Calculated properties

Task: estimate the r²SCAN result for FeSi-type PdAl.
Answer: solar-weighted absorptance of a planar surface 43 %, plasmonic figure of merit −ε′/ε″ at 633 nm 0.21, reflectance at 633 nm 56 % and luminous transmittance in daylight (10 nm film) 35 %

Q: What does r²SCAN give for Mg2Pd9Pb in I4mm, tetragonal?
A: The solar-weighted absorptance of a planar surface is 34 %, the plasmonic figure of merit −ε′/ε″ at 532 nm is 0.42, the reflectance at 532 nm is 60 % and the luminous transmittance in daylight (10 nm film) is 24 %.

Task: estimate the r²SCAN result for Ti2Al6SiC in R-3m, rhombohedral.
Answer: solar-weighted absorptance of a planar surface 19 %, plasmonic figure of merit −ε′/ε″ at 532 nm 1.15, reflectance at 532 nm 82 %, luminous transmittance in daylight (10 nm film) 9 % and difference in %R between polarizations (λ = 532 nm) 7 points

Task: estimate the r²SCAN result for Hf5Te4 in I4/m, tetragonal.
Answer: solar-weighted absorptance of a planar surface 49 %, plasmonic figure of merit −ε′/ε″ at 633 nm 0.04, reflectance at 633 nm 48 %, luminous transmittance in daylight (10 nm film) 37 %, difference in %R between polarizations (λ = 633 nm) 15 points and median-to-maximum ratio of the plasma frequencies along the three principal axes 0.99